Calculated properties

We ran r2SCAN on KSrCuF6 (P312) and found that its hull distance is 86 meV atom⁻¹, its cohesive energy of the solid is 4.11 eV atom⁻¹ and its crystallographic density D_x is 3.52 g/cc. When CsFe2AuBr8 (C2/m) is calculated with r²SCAN+U+rVV10, the hull distance is 103 meV atom⁻¹, the crystallographic density D_x is 4.34 g/cc and the DFT+SOC formation energy is -0.748 eV atom⁻¹. We ran r²SCAN+U+rVV10 on Rb2KVCl6 (C2/m) and found that its hull distance is 20 meV atom⁻¹ and its crystallographic density D_x is 2.73 g/cc. We ran r2SCAN on Ba2ErCu3O6 (P4/mmm) (remark: 4f levels left out) and found that its hull distance is 0.0 meV atom⁻¹, its crystallographic density D_x is 6.93 g/cc and its M_tot (excl. 4f) is 0.00 μB per formula unit. When AgCd2GaSe2S2 (Cm) is calculated with r²SCAN+rVV10, the hull distance is 84 meV atom⁻¹, the cohesive energy of the solid is 3.14 eV atom⁻¹ and the crystallographic density D_x is 5.26 g/cc. When Gd5Lu3O12 (I212121) is calculated with r2SCAN, the hull distance is 9 meV atom⁻¹, the cohesive energy of the solid is 7.12 eV atom⁻¹ and the crystallographic density D_x is 8.30 g/cc. We ran r²SCAN+rVV10 on GdAt3 (R-3) and found that its hull distance is 0.0 meV atom⁻¹, its crystallographic density D_x is 7.15 g/cc and its DFT+SOC formation energy is -1.169 eV atom⁻¹. When TlSrMnCl5 (C2/c) is calculated with r²SCAN+U+rVV10, the hull distance is 99 meV atom⁻¹, the crystallographic density D_x is 3.49 g/cc and the DFT+SOC formation energy is -1.874 eV atom⁻¹.